First-principles data

CoAgCuCa2O2S2 (I-4m2) / MACE-MPA-0 (machine-learned potential) (remark: doubtful: it relaxed to a cell whose proportions differ from the given one's by over 8%) / unit cell volume 275.7 Å³ / number of atoms in the cell 18 / volume per atom 15.32 Å³
Be2MgAs2 (P-3m1) / WC / unit cell volume (5 atoms) 78.71 Å³
Ti2ZrMoO8 (P422) / PBEsol / unit cell volume (12 atoms) 120.3 Å³
layered FeLiO2 (R-3m) / HSE06 / unit cell volume (hexagonal axes, 12 atoms) 109.0 Å³
Mo2K3Cl9 (R3) / PBE / unit cell volume (hexagonal axes, 42 atoms) 1182 Å³
Ba2GeTe4 (P21/m) / r²SCAN+rVV10 / unit cell volume 530.5 Å³ / number of atoms in the cell 14
L12 PdAu3 (Pm-3m) / r2SCAN / unit cell volume (4 atoms) 68.42 Å³
AuRa2O3 (Immm) / PET-MAD-S 1.6 (machine-learned potential) / unit cell volume (12 atoms) 237.4 Å³ / volume per atom 19.78 Å³
Zn4AuCdCa2 (Pm) / MACE-MPA-0 (machine-learned potential) / unit cell volume 165.3 Å³ / number of formula units Z 1 / volume per atom 20.67 Å³
SnFe2Ge (P4/mmm) / PBEsol / unit cell volume 53.01 Å³ / number of formula units Z 1
RhSc2Lu4O12 (P1) / r2SCAN / unit cell volume (19 atoms) 231.9 Å³
Ag2In2SeS3 (Pm) / PET-OMat-S (machine-learned potential) / unit cell volume 212.6 Å³ / number of atoms in the cell 8 / volume per atom 26.58 Å³